DFT results

HSE06 gives KTa(PO4)2 [P-3] a theoretical E_g^dir of 5.44 eV, a theoretical band gap with SOC of 5.28 eV and a theoretical direct band gap with SOC of 5.31 eV. HSE06 predicts that CaPtO₃ [Cmcm] has a theoretical E_g^dir of 3.24 eV and a theoretical band gap with SOC of 3.16 eV. HSE06 gives C20H18N2O2S2 [P-1] a theoretical E_g^dir of 1.97 eV and a theoretical band gap with SOC of 1.94 eV. HSE06 predicts that MgAgSb [I-4c2] has a theoretical E_g^dir of 0.75 eV.